DFT results

Task: estimate the DFT-HSE06 result for Gd3NiAlS7 [P63].
Answer: ion-clamped dielectric constant 6.43, refractive index 2.54, birefringence 0.025, reflectance R (hν < E_g) 0.189 and electronic polarizability volume 38.3 Å³ per formula unit

Q: What does DFT-HSE06 give for jeremejevite Al6(BO3)5F3?
A: The ion-clamped dielectric constant is 2.65, the refractive index is 1.63, the birefringence is 0.007, the reflectance R (hν < E_g) is 0.057 and the electronic polarizability volume is 22.0 Å³ per formula unit.
Experimentally, it has a refractive index of 1.64 (jeremejevite, at 589 nm, birefringent, single value) and a size of the birefringence of 0.008 (jeremejevite, at 589 nm).

Task: estimate the DFT-r2SCAN result for orthorhombic Ca2ZnMoN4 [Pmn21].
Answer: ion-clamped dielectric constant 5.62, ionic contribution to the dielectric constant 7.25, refractive index 2.37, birefringence 0.236, reflectance R (hν < E_g) 0.165 and electronic polarizability volume 17.4 Å³ per formula unit

Task: estimate the r2SCAN and r2SCAN+rVV10 result for ZnIn3AsSe4 [P1].
Answer: ion-clamped dielectric constant 7.58, ionic contribution to the dielectric constant 3.34, refractive index 2.75, birefringence 0.034, reflectance R (hν < E_g) 0.218 and electronic polarizability volume 40.3 Å³ per formula unit

Task: estimate the DFT-r2SCAN result for trigonal Rb2Al2Sb2O7 [P-3m1].
Answer: ion-clamped dielectric constant 3.00, ionic contribution to the dielectric constant 3.60, refractive index 1.73, birefringence 0.097, reflectance R (hν < E_g) 0.072 and electronic polarizability volume 22.4 Å³ per formula unit

Q: What does r2SCAN+U and HSE06 give for monoclinic SrCo(PO4)2 [C2/m]?
A: The ion-clamped dielectric constant is 4.21, the ionic contribution to the dielectric constant is 8.66, the refractive index is 2.05, the birefringence is 0.356, the reflectance R (hν < E_g) is 0.119 and the electronic polarizability volume is 17.6 Å³ per formula unit.

Q: What does DFT-HSE06 give for rhombohedral ScCr(BO3)2 [R-3]?
A: The ion-clamped dielectric constant is 3.70, the refractive index is 1.92, the birefringence is 0.093, the reflectance R (hν < E_g) is 0.100 and the electronic polarizability volume is 10.6 Å³ per formula unit.

Task: estimate the DFT-r2SCAN result for rhombohedral holmium aluminum borate [R32].
Answer: ion-clamped dielectric constant 3.08, ionic contribution to the dielectric constant 7.03, refractive index 1.75, birefringence 0.073, reflectance R (hν < E_g) 0.075 and electronic polarizability volume 17.5 Å³ per formula unit